Simulation summary

| Compound | Symmetry | Case | Theory | Remark | Result |
|---|---|---|---|---|---|
| Ba3Mo2O8 | C2 | - | r2SCAN+U | - | electron density of states mass 5.3 m_e; effective density of conduction states at 300 K 3e+20 per cm³; distance to the next conduction band of its spin 0.00 eV; hole mass 22 m_e; hole density of states mass 17 m_e; effective density of valence states at 300 K 1.8e+21 per cm³ |
| SnIn<sub>4</sub>AgS<sub>8</sub> | R3m, #160 | - | r2SCAN meta-GGA | - | volume 23.4 Å³ per atom |
| AlAu<sub>3</sub> | Pmmn, #59 | - | r2SCAN meta-GGA | - | interband ε2 (3 eV) 12; interband ε2 (5 eV) 4.4 |
| AlZr<sub>3</sub>N | Cmcm, #63 | (010) slab | the study of adsorption in HSE06+D4 (starting from r2SCAN's structures) | - | adsorption energy of H by HSE06+D4 -0.758 eV |
| ordered Hf<sub>0.25</sub>Zr<sub>0.75</sub>O<sub>2</sub> | I-42m, #121 | Hf interstitial (Hf<sub>i</sub>) | r2SCAN with HSE06 band edges | further charges may be stable | zero phonon line (hole capture at charge +3) 3.86 eV; mean phonon energy (hole capture at charge +3) 63 meV |
| Nb4AlC3 | P63/mmc | - | rVV10 | - | bulk modulus 210 GPa |
| a-Al–B–O (24.4 at.% Al, 15.6 at.% B and 60 at.% O) | - | - | r2SCAN+rVV10 | a learned potential made the glass; this method failed its lab check; its conductivities tend to be low | Allen-Feldman thermal conductivity (600 K) 1.27 W/(m K) |
| baddeleyite-type HfO<sub>2</sub> | - | In dopant on a Hf site (In<sub>Hf</sub>) | PBE0 | - | transition level above valence band (0/-1) 0.95 eV |
| Zr<sub>4</sub>O<sub>5</sub>N<sub>2</sub> | I4cm, #108 | - | r2SCAN meta-GGA | - | largest Pockels coefficient 0.57 pm/V; largest n3r 8.33 pm/V; largest n3r over the permittivity along the field 0.33 pm/V |
| ZnIr<sub>4</sub>Nb<sub>5</sub> | P4/mmm, #123 | - | BEEF-vdW | - | density of states within about 0.4 eV of the Fermi level 0.814 states/eV per atom |
| double perovskite ReBa<sub>2</sub>NaO<sub>6</sub> | - | - | r2SCAN meta-GGA | - | field gradient Vzz (Na) 0.00 ×10²¹ V/m²; field gradient Vzz (Ba) 0.00 ×10²¹ V/m²; field gradient Vzz (Re) 0.00 ×10²¹ V/m²; field gradient Vzz (O) 0.23 ×10²¹ V/m²; field gradient's asymmetry (O) 0.00; quadrupole coupling size (O) 0.143 MHz |
| Ta6V7 | R-3m | - | r2SCAN meta-GGA | - | interband ε2 (0.5 eV) 88; interband ε2 (0.75 eV) 56; interband ε2 (1 eV) 48; interband ε2 (1.25 eV) 44; interband ε2 (1.5 eV) 42; interband ε2 (2 eV) 32 |
| Ba3IrO6 | R-3c | ion: Cu, by: interstitial, directions: 1 | a search for hops corrected in HSE06 (with a learned potential, which alone relaxed some or all structures) | - | migration barrier for interstitial Cu along the easiest path, by HSE06 1.99 eV |
| hexagonal CdSe(11-20) on trigonal Tm<sub>2</sub>O<sub>2</sub>S(01-11) | - | - | r2SCAN+rVV10 | - | work of separation 0.45 J/m²; shortest distance across 2.32 Å; interface dipole 0.58 eV |
| Zn<sub>2</sub>Pt<sub>2</sub>Sr | I4/mmm, #139 | - | r2SCAN meta-GGA | - | nearest neighbours (Pt–Zn) 2.53 Å; nearest neighbours (Sr–Zn) 3.29 Å |
| ZnMg<sub>2</sub>Te<sub>2</sub>S | Cmc2<sub>1</sub>, #36 | - | HSE06 hybrid DFT | - | computed band gap 3.15 eV |
| Al<sub>2</sub>Ba<sub>3</sub>P<sub>4</sub> | C2/c, #15 | - | r2SCAN with spin–orbit coupling | - | undoped conductivity over relaxation time (900 K) 0.0014 ×10¹⁸ per Ω m s |
| AlAuPt<sub>2</sub> | Pmma, #51 | (001) slab | r2SCAN meta-GGA | - | surface energy 1.02 J/m² |
| F-43m AlSb(100) on I-42d ZnSnSb2(100), fit 3 | - | - | HSE06 hybrid DFT | not checked against measurements | valence offset (film less substrate) -0.55 eV; conduction offset (film less substrate) 0.64 eV |
| VCdSbO<sub>6</sub> | P-31c, #163 | - | r2SCAN shifted to the HSE06 gap | - | refractive index at long wavelengths 2.30; electronic permittivity 5.30; refractive index at 589 nm 2.46; birefringence at long wavelengths 0.151; birefringence at 589 nm 0.165; Abbe number 9.6 |
| rhombohedral Na9CoSi6O18 | #148 | - | r2SCAN+rVV10 | - | bulk modulus 108 GPa |
| CoAg<sub>4</sub>S<sub>3</sub> | Pc, #7 | - | r2SCAN+rVV10 | - | volume 17.9 Å³ per atom |
| BaSbO<sub>2</sub>F | Cmcm, #63 | - | r2SCAN meta-GGA | - | nearest neighbours (Sb–O) 2.04 Å; nearest neighbours (Ba–O) 2.73 Å; nearest neighbours (Ba–F) 2.93 Å |
| TlYGeBr<sub>6</sub> | P312, #149 | - | mBEEF | - | computed band gap 3.72 eV |
| ordered ZnSn<sub>0.5</sub>Si<sub>0.5</sub>N<sub>2</sub> | Pmn2<sub>1</sub>, #31 | - | HSE06 hybrid DFT | - | magnetic moment 0.00 μB per atom |
| Zn<sub>2</sub>Pd<sub>6</sub>Si | P-62m, #189 | - | r2SCAN meta-GGA | - | field gradient Vzz (Zn) 4.03 ×10²¹ V/m²; field gradient's asymmetry (Zn) 0.00; quadrupole coupling size (Zn) 11.9 MHz; highest NQR line (Zn) 3.57 MHz; field gradient Vzz (Si) 0.87 ×10²¹ V/m²; field gradient's asymmetry (Si) 0.00 |
| MgCdS2 | R3m | at 300 K | r2SCAN meta-GGA | - | frequency below which heat is carried (50%) 48 cm-1; frequency below which heat is carried (90%) 141 cm-1 |
| Al<sub>2</sub>Rh<sub>3</sub> | I4/mmm, #139 | (001) slab | r2SCAN meta-GGA | - | work function 4.26 eV |
| amorphous SiO2 | - | N on O's site, mean over sites | r2SCAN meta-GGA | the same calculation in HSE06 failed its lab check; a learned potential made the glass | transition level above valence band (+1/0) 0.34 eV; transition level above valence band (0/-1) 2.98 eV |
| tetragonal Rb<sub>2</sub>HgO<sub>2</sub>(001)/rock-salt NiO(100) heterojunction | - | - | r2SCAN+rVV10 with HSE06 band edges | - | valence offset (film less substrate) -0.50 eV; conduction offset (film less substrate) -1.74 eV |
| NpSe<sub>2</sub>I<sub>12</sub> | R-3m, #166 | - | r2SCAN+rVV10 | - | mean Bader basin volume (Np) 21.6 Å³; mean Bader basin volume (Se) 24.1 Å³; mean Bader basin volume (I) 50.3 Å³ |
| In3Al2P3As2 | R3m | at 3 GPa | PET-MAD-S 1.6 (machine-learned potential) | - | volume 23.6 Å³ per atom |